Simulation summary

crystal  space group  system  theory  remark  result
CaIn3Sn2  Cmmm  -  DFT-r2SCAN  -  mean Bader basin volume V_Bader of Ca 15.0 Å^3; mean Bader basin volume V_Bader of In 28.3 Å^3; mean Bader basin volume V_Bader of Sn 30.1 Å^3
NiP2O7  P2_1  at 600 K  r2SCAN+U  -  frequency below which phonons contribute 50% of κ_L 83 1/cm; frequency below which phonons contribute 90% of κ_L 333 1/cm
YSc2In3N6  Pmm2  Cd substitutional on In (site 1 of 3), 1 in 6  DFT-HSE06  doubtful: it includes the strain energy of another functional's geometry  substitution energy E_sub 2.23 eV
Zr2Tc  Cmcm  -  DFT-r2SCAN  -  reflectance dip wavelength 610 nm; reflectance at the dip 52 %
ZnBeSe2  Cm  -  DFT-r2SCAN  -  electron effective mass m_e* at 3° from c 0.21 m0; electron effective mass along [010] 0.22 m0; CB effective mass m_e* at 3° from the a* direction 0.24 m0
V3Sn  Pm-3n  (110) surface, ending in half a plane of V over V and, on the other side, ending in half a plane of V over 2 Sn  DFT-r2SCAN  -  mean surface excess energy per unit area 2.12 J m-2; average of the principal surface stresses (mean of both faces, tension positive) 1.2 N/m
RbO3Cl  P2_1/m  -  DFT-PBEsol  -  calculated energy band gap 5.51 eV
Ba3CeTh2P6  C2/m  -  r2SCAN+rVV10  -  energy separation ΔE to the next valence band 0.00 eV
C15H19NO3  P2_1  -  r2SCAN+rVV10 shifted to the HSE06 gap  -  direct absorption onset at α = 1 μm⁻¹ 5.37 eV; calculated absorption onset energy minus bandgap 0.01 eV; direct absorption onset at α = 10 μm⁻¹ 5.95 eV; direct optical absorption coefficient α at λ = 589 nm 0.00 per μm; ideal solar cell efficiency for a 0.5 μm thick absorber with direct absorption only 0.0 %
K2HgSnSe4  I-42m  -  r2SCAN+rVV10  -  in-plane electron effective mass m*_ab 0.70 m0; effective electron mass in the c direction 0.22 m0
indium  Cmcm  -  DFT-r2SCAN  -  (ρλ)_max (worst transport axis) 9.12 ×10⁻¹⁶ Ω m²
sulfuryl fluoride  Fmm2  -  DFT-HSE06  -  calculated energy band gap 8.21 eV
Cu2Mg3(AsO4)3  C2/c  -  r2SCAN+rVV10  the magnetic order is undecided  net magnetic moment μ 0.00 μB per atom
W3Mo2Cr  Cmmm  -  DFT-r2SCAN  -  nearest-neighbour bond length d(W–Cr) 2.64 Å; nearest-neighbour bond length d(W–Mo) 2.68 Å
In8Te12S3  C2/c  -  r2SCAN+rVV10  has imaginary modes; without LO-TO splitting  highest Γ-point phonon frequency 305 1/cm
MgFeO3  Pnma  -  r2SCAN+U  -  volume per atom 9.5 Å³/atom
Zr0.75Ti0.25Si  Pnma  random alloy  DFT-r2SCAN  -  average Zr–Si nearest-neighbor distance 2.77 Å; average Ti–Si nearest-neighbor distance 2.72 Å
AgPuF6  R-3  -  DFT-r2SCAN  -  magnetic moment at the Ag site -0.11 μ_B; magnetic moment at the Pu site 2.79 μ_B
Mg(10-10) [P6_3/mmc]/BaMg2As2(10-11) [P-3m1] interface  -  -  r2SCAN+rVV10 with HSE06 band edges  this method failed a lab check: a barrier's change between two metals on one substrate  barrier height Φ_Bn 0.349 eV; barrier height Φ_Bp 1.22 eV
AuBi  Fm-3m  -  r2SCAN+rVV10  -  reflectivity at 450 nm 83 %; reflectivity at 550 nm 80 %; reflectivity at 633 nm 78 %; reflectivity at 650 nm 76 %
CrVO4  Imma  -  r2SCAN+U  -  energy above the ground-state hull 41 meV/atom; calculated density 4.57 g/cm^3
BaCa2Ti2H14  I4/mmm  -  DFT-r2SCAN  -  V_zz at the Ba nucleus 3.68 ×10²¹ V/m²; barium electric field gradient (EFG) asymmetry parameter 0.00; modulus of the barium nuclear quadrupole coupling e²Qq/h 21.0 MHz; highest ν_NQR(Ba) 10.5 MHz; V_zz at the Ca nucleus -0.27 ×10²¹ V/m²; calcium electric field gradient (EFG) asymmetry parameter 0.00
TaWSe4  P-6m2  -  rev-vdW-DF2  -  E_form -0.67 eV/atom
indium selenoiodide  P3m1  on the lattice of InSeBr  optB88-vdW  -  calculated energy band gap 0.90 eV
Ti4Al2ON  P-3m1  -  DFT-r2SCAN  -  nearest-neighbour bond length d(Ti–N) 2.07 Å; nearest-neighbour bond length d(Ti–O) 2.14 Å; nearest-neighbour bond length d(Ti–Al) 2.77 Å
Tl2SrPuCl8  P2/m  -  r2SCAN+rVV10  -  energy above the ground-state hull 57 meV/atom; E_coh 3.74 eV/atom; calculated density 4.94 g/cm^3; formation energy with SOC -1.973 eV/atom
VPd9Zn2  P4/mmm  -  DFT-r2SCAN  -  V 3d partial density of states at the Fermi level per eV per V atom 1.11; Pd 4d partial density of states at the Fermi level per eV per Pd atom 0.85; Zn 3d partial density of states at the Fermi level per eV per Zn atom 0.010
Na6MgO4(21-30)  P6_3mc  -  r2SCAN+rVV10  -  surface energy σ 0.70 J m-2
Sm2Ti2O5S2  I4/mmm  antisite O on the S sublattice  DD-RSH-CAM  4f levels left out  (+/0) CTL above the VBM 0.25 eV; (+/0) CTL below the CBM 2.44 eV
Li4Ca2MgSi2N6  C2/m  Na on Ca's site, in the growth that favours it most  r2SCAN with HSE06 band edges  further charges may be stable  formation energy (charge 0, Fermi level at VBM) 1.61 eV; formation energy (charge -1, Fermi level at VBM) 2.47 eV
RbSiS3  P-1  -  r2SCAN+rVV10 shifted to the HSE06 gap  -  refractive index at 6° from [001] at a wavelength of 589 nm 2.04; n (λ = 589 nm, E at 22° to b) 2.20; refractive index at 589 nm in a direction 48° from the a axis 2.50
Na2Cr2O7  P-1  -  DFT-r2SCAN  -  hole effective mass at 6° from the a axis 8.1 m0; hole effective mass m_h* at 11° from the (001) normal 16 m0